r2SCAN with HSE06 band edges gives Si vacancy in AgCuCdSiSe4 in I-4 (in the growth that favours it most) (remark: further charges may be stable) a defect formation energy at the valence band maximum (q = -4) of 8.22 eV. HSE06 hybrid DFT gives Rb₃₁GaB₂F₈Br₂₄Cl₆ in Cmm2, #35 a calculated electronic band gap of 4.80 eV. r2SCAN+rVV10 predicts that PuTlGeS₄ in P1̄, #2 has a conduction-band effective mass at 16° from [11̄0] of 6.3 m_e and a conduction-band effective mass at 16° from [110] of 30 m_e. GGA-PBEsol gives Au₄Mn in I4/m, #87 an electron-phonon resistivity at 300 K of 4.1 micro-ohm cm. r2SCAN+rVV10 gives Ga₄MnMgSe₈ in C2, #5 (T/K = 600) a median mean free path of heat-carrying phonons of 41 nm, a κ-weighted median phonon speed of 2.1 km s⁻¹ and a thermal-conductivity-weighted median phonon lifetime of 19 ps. r2SCAN+rVV10 with HSE06 band edges gives interstitial As in 2H-WSe2 in P63/mmc (in the growth that favours it most) (remark: further charges may be stable) a formation energy with the Fermi level at midgap of 3.93 eV. r2SCAN+rVV10 and r2SCAN predicts that KSbS2 in C2/c has a dimensionless Fröhlich coupling strength for electrons of 1.86, a polaron binding energy for electrons of 53 meV, a polaron-renormalized electron effective mass of 0.75 m_e, an αh of 2.22, a hole polaron binding energy of 63 meV and a hole polaron effective mass of 1.2 m_e. derived from AMSET without the carriers' screening of phonons (r2SCAN's bands fitted to HSE06's, with spin-orbit coupling), and from the phonons' Boltzmann equation (r2SCAN) gives Cu2BeSiSe4 in I-42m a maximum p-type thermoelectric figure of merit at 600 K (κL scaled from 300 K) of 0.24. r2SCAN meta-GGA gives IrSc₆As₂ in P6̄2m, #189 a total spin moment (SOC included) of 3.54 μB per formula unit. r2SCAN meta-GGA gives Ga₂Mg₅Se₈ in P2, #3 an average volume per atom of 26.0 A^3/atom. r2SCAN meta-GGA predicts that Pd8BiTe2 in C2/m has an avg. Im ε_inter for λ from 800 to 2500 nm of 49. r2SCAN+U predicts that SnV2O6 in C2/m has an incompressibility of 217 GPa. DFT-LDA gives GaCe in Pm3̄m, #221 a magnetic moment of 0.30 μ_B/atom. HSE06 hybrid DFT predicts that AuSc₃ in Pm3̄n, #223 (remark: doubtful: it includes the strain energy of another functional's geometry) has a formation enthalpy of -0.37 eV atom⁻¹. r2SCAN+rVV10 predicts that Ta₃Bi₂Cs₃O₁₂ in R3̄m, #166 has an average volume per atom of 20.1 A^3/atom. r2SCAN meta-GGA gives Li2TiGeO5 in P4/nmm (remark: has imaginary modes) an electronic dielectric constant of 3.49, a real part of the refractive index of 1.87, an optical anisotropy Δn of 0.083, a reflectance in the transparent region below the gap of 0.092, an electronic polarizability volume of 10.5 Å³ per formula unit and a highest polar LO phonon frequency of 932 1/cm. r2SCAN+rVV10 gives tetragonal HfO₂(001) (distorted by relaxation) on a hexagonal Ru(101̄1) substrate (remark: an idealized interface; this method failed its lab check) an inverse interface capacitance (electronic and ionic response) of -0.6 m²/F and a ΔEOT (relaxed ions) of -0.2 Å. r2SCAN meta-GGA gives K2Be(SO4)2·2H2O in P21/c an electric field gradient (EFG) Vzz at beryllium nuclei of -0.077 ×10²¹ V/m², an EFG asymmetry parameter η at the Be site of 0.61, a magnitude of the Be quadrupole coupling constant of 0.099 MHz and a highest pure quadrupole resonance frequency of beryllium of 0.052 MHz. rSCAN gives Nb₃Se₂Te₄ in P6̄m2, #187 (remark: doubtful: it includes the strain energy of another functional's geometry) a formation enthalpy of -0.65 eV atom⁻¹. r2SCAN meta-GGA predicts that Mo₄Ta₃ in R3̄m, #166 has an a-axis lattice constant of 4.509 Å, a lattice parameter c of 19.70 Å, a ρ_calc of 13.31 g/cm^3 and an avg. NN distance rNN of 2.728 Å. r2SCAN meta-GGA predicts that Pt₂Sm₅O₁₂ in C2/m, #12 has an average volume per atom of 14.1 A^3/atom. GGA-PBEsol predicts that AuAg₂Y₂Ca in I4mm, #107 has an average volume per atom of 23.1 A^3/atom. r2SCAN meta-GGA gives MnCr₅V₆ in Immm, #71 a stiffness coefficient c11 of 211 GPa, a stiffness coefficient c12 of 60.0 GPa, a stiffness coefficient c13 of 121 GPa, a stiffness coefficient c22 of 271 GPa, a stiffness coefficient c23 of 60.9 GPa and a stiffness coefficient c33 of 211 GPa. r2SCAN meta-GGA gives the Mössbauer hyperfine parameters of 193Ir in IrNaRb₂O₆ in Fm3̄m, #225 an isomer shift (IS) at the Ir site relative to Ir metal of 3.29 mm/s and a nuclear quadrupole splitting of Ir of 0.00 mm/s. DFT-LDA gives PdPtFe₄ in F4̄3m, #216 (uniaxially strained by +1% along [001]) a magnetic moment of 1.60 μ_B/atom. DD-RSH-CAM predicts that Zr on Ga's site in wurtzite GaN in P63mc (remark: further charges may be stable) has a (1+/0) thermodynamic transition level above the valence band edge of 3.60 eV and a donor ionization energy (1+/0) of 0.03 eV. r2SCAN with HSE06 band edges predicts that the P(Si) defect in Al₂Si₂O₇ in C2/c, #15 (at the chemical potential limit most favorable to the defect) has a formation energy with the Fermi level at midgap of 0.50 eV. r2SCAN meta-GGA gives migration of the antimony interstitial in wurtzite beryllium monoxide (q = -1) a migration energy barrier Em parallel to the (0 0 1) plane of 1.21 eV and a migration barrier ΔEm in all three dimensions (upper limit) of 1.33 eV. r2SCAN+U predicts that MnEu₂Si₂O₇ in P4̄2₁m, #113 has an electric field gradient (EFG) Vzz at europium nuclei of -13.0 ×10²¹ V/m², an EFG asymmetry parameter η at the Eu site of 0.34, a magnitude of the Eu quadrupole coupling constant of 284 MHz, a highest pure quadrupole resonance frequency of europium of 83.4 MHz, an electric field gradient (EFG) Vzz at manganese nuclei of 3.35 ×10²¹ V/m² and an EFG asymmetry parameter η at the Mn site of 0.00. HSE06+SOC predicts that a Ge/Zn₀.₅Cd₀.₅S heterostructure, coherently strained to (110)-oriented GaAs (remark: this method failed a lab check: barrier for electrons) has a conduction-band offset (second layer minus the first layer) of -0.202 eV. PBEsol+SOC gives a (001)-oriented surface of cerium monoantimonide (CeSb) in Fm3̄m, #225 (t_film = 15.7 Å) (remark: doubtful) a work function Φ of 3.61 eV. r2SCAN+rVV10 gives cubic Pt(100) on a cubic CsHgF₃(100) substrate (remark: this method failed a lab check: work of separation) an ideal work of separation (W_sep) of 1.46 J/m².